Simulation summary

diamond (C), (Va(C) + P(C)) complex; hybrid DFT (HSE06); complex binding energy (energy cost of separating the pair) for E_F at the VBM: 2.73 eV; complex binding energy (energy cost of separating the pair) for E_F at midgap: 7.47 eV; complex binding energy (energy cost of separating the pair) for E_F at the CBM: 9.12 eV; complex binding energy (energy cost of separating the pair) for neutral pair from neutral constituents: 8.36 eV
Na2MnCr2Se6 (C2/m); DFT (r2SCAN) (remark: the magnetic order is undecided); magnetization M: 0.82 Bohr magnetons per atom
Cu2In3 (P-3m1); DFT (r2SCAN); calculated energy band gap: 0.00 eV
pyrochlore Sm2Zr2O7; DFT (r2SCAN); average on-site force constant of Sm: 172 N/m; average on-site force constant of Zr: 341 N/m; average on-site force constant of O: 184 N/m
CaIn (Pm-3m); DFT (r2SCAN); E_f: -0.58 eV/atom
Rb4RuO4 (I4/m); DFT (r2SCAN); avg. spin mag. moment per Ru (own + induced): 2 μB
Sr2Mn3As2O2 (I4/mmm), (114) face, terminated by half a layer of Mn over SrAs; DFT (r2SCAN); sphere-integrated magnetisation of the outermost manganese atoms: 3.85 μB
tetragonal BiOI(001) on top of orthorhombic Ta3N5(001); r²SCAN+rVV10; work per unit area to separate the interface into two free surfaces: 0.365 J/m²; smallest cross-interface atomic separation: 3.17 angstrom; interfacial dipole shift: -0.448 eV
Li2CeO3 (Cmmm); DFT (r2SCAN); formation energy relative to the convex hull: 35 meV per atom; E_coh: 5.42 eV/atom; ρ: 4.45 g/cm^3
YAl3B2N6 (P3m1), at 10 GPa; DFT-PBEsol; atomic volume: 9.5 Å³/atom
Ba2Mg4Zn3Al (P-4m2); DFT (r2SCAN); Ba 5p orbital occupancy per atom: 6.0; barium 5p band centre (filled states only, Fermi level at zero): -13.77 eV; Zn 3d orbital occupancy per atom: 10; zinc 3d band centre (filled states only, Fermi level at zero): -7.26 eV; Al 3p orbital occupancy per atom: 3.5; aluminum 3p band centre (filled states only, Fermi level at zero): -1.52 eV
SrScAgTe3 (C2/m); WC; relative energy E_rel (reference: P21/m structure): 64.53 meV per atom
hexagonal perovskite BaNiO3, Cl(O), in the growth that favours it most; r²SCAN with HSE06 band edges (remark: further charges may be stable); formation energy E_f of the defect with charge 0 for a Fermi level at the top of the valence band: 2.27 eV
SrY2S4 (Pnma), electron transport; r²SCAN+SOC; (S²σ/τ)_max at T = 300 K: 3.7 ×10¹⁰ W/(m K² s); (S²σ/τ)_max at T = 600 K: 10 ×10¹⁰ W/(m K² s); (S²σ/τ)_max at T = 900 K: 17 ×10¹⁰ W/(m K² s)
Ta2GeC (R3m); DFT (r2SCAN); elastic stiffness C11: 336 GPa; elastic stiffness C12: 149 GPa; elastic stiffness C13: 187 GPa; elastic stiffness C33: 344 GPa; elastic stiffness C44: 182 GPa; elastic stiffness C14: -17.1 GPa
CsNbB2O6 (Pmn2_1), Ti(Nb); hybrid DFT (HSE06) (remark: further charges may be stable); (2+/1+) defect level above the top of the valence band: 0.71 eV; (2+/1+) defect level below the bottom of the conduction band: 4.11 eV; (1+/1-) defect level above the top of the valence band: 1.54 eV; (1+/1-) defect level below the bottom of the conduction band: 3.27 eV